[r²SCAN] ordered In₁.₅Ga₁.₅As₂Bi [P3m1], constrained to the In₃Ga₃As₄Sb₂ lattice: computed energy band gap = 0.00 eV
[r²SCAN] ordered Zr₄.₅Ti₀.₅In [P4/mmm]: computed energy band gap = 0.00 eV
[r²SCAN] CsDy(C₂O₄)(SO₄)·H₂O [P2₁/c] (remark: 4f levels left out): computed energy band gap = 3.96 eV
[r²SCAN] K4CdF6 [R-3c]: computed energy band gap = 5.53 eV
[r²SCAN+D4] Rb₂CdF₂Cl₂ [I4/mmm], under 6 GPa pressure: computed energy band gap = 4.80 eV
[MS2] CaSeF₆ [C2/m]: computed energy band gap = 4.74 eV
[AM05] Sc3Ni [Cmcm]: computed energy band gap = 0.00 eV
[r²SCAN] KLiTiS3 [C2/c]: computed energy band gap = 1.32 eV
[r²SCAN] lanthanum mononitride [Pmmn]: computed energy band gap = 0.33 eV
[HSE] scheelite-type caesium pertechnetate: computed energy band gap = 5.07 eV
[HSE] Ag2BiTe3 [Cmcm]: computed energy band gap = 0.00 eV
[an optimally tuned hybrid with spin-orbit coupling] ZrSi₂O₆ [C2/c]: computed energy band gap = 8.43 eV
[HSE] Ga₄Al₃N₃As₄ [Imm2]: computed energy band gap = 0.70 eV
[r²SCAN] MnFe2Pt [I4/mmm], (100) surface, 7.2 Å film (remark: not the ground state): computed energy band gap = 0.00 eV
[GW (G₀W₀@HSE06)] ordered InSb₀.₁₂₅As₀.₈₇₅ [F-43m]: computed energy band gap = 0.30 eV
[MS0] Pd-Ag compound Pd₄Ag₅ [C2/m]: computed energy band gap = 0.00 eV
[HSE] Cs₂Ca₂Si₃O₉ [Pc]: computed energy band gap = 5.99 eV
[HSE06+D3] C₁₀H₁₀Cl₂CdN₆O₂ [P-1]: computed energy band gap = 3.91 eV
[r²SCAN] Ti2Fe2RhIrGa2 [P-4m2]: computed energy band gap = 0.00 eV
[r²SCAN] radium lanthanum protactinium oxide Ra₂LaPaO₆ [Fm-3m]: computed energy band gap = 3.79 eV
[MS-B86bl] AgO [P42/mmc]: computed energy band gap = 0.00 eV; vs experimental value: AgO (monoclinic, P21/c): band gap = 0.7 eV
[HSE] YMoN3 [Cmcm]: computed energy band gap = 1.53 eV
[HSE] LiIBr2 [P63/mmc], +1% uniaxial strain along [1-100]: computed energy band gap = 1.77 eV
[HSE] Sr-Ni-Zn-Ga compound Sr₂Ni₃ZnGa₄ [P-4m2] (remark: doubtful: it relaxed to a cell whose proportions differ from the given one's by over 8%): computed energy band gap = 0.00 eV